[r2SCAN meta-GGA] MnGa [Cmcm, no. 63] (remark: another spin order may be lower): net moment per formula unit = 3.37 μB
[HSE06+D3] Hg2BeTe3 [Cmc21, no. 36]: magnetic moment per formula unit = 0.00 μB